First-principles data

r²SCAN predicts that wurtzite GeSi (space group P6_3mc, hexagonal) has a net moment per formula unit of 0.00 μB.